Simulation summary

Calculations on a barium monovacancy ($\mathrm{V_{Ba}}$) in SnGaBaH (P3m1) (equilibrated with the crystal's decomposition phases) with r²SCAN with HSE06 band edges yield a formation energy (charge +2, Fermi level at VBM) of 3.74 eV, a formation energy (charge +1, Fermi level at VBM) of 3.29 eV, a formation energy (charge 0, Fermi level at VBM) of 2.82 eV and a formation energy (charge -2, Fermi level at VBM) of 3.08 eV. Calculations on Ru$_{2}$TaCa (P4/mmm) with DFT (r2SCAN) yield an absolute value of eQV_zz/h at the tantalum nucleus of 434 MHz, a highest NQR transition frequency for Ta of 92.9 MHz, an electric field gradient (EFG) V$_{zz}$ at ruthenium nuclei of 2.69 ×10²¹ V/m², a η of the EFG at Ru of 0.00, an absolute value of eQV_zz/h at the ruthenium nucleus of 29.9 MHz and a highest NQR transition frequency for Ru of 8.98 MHz.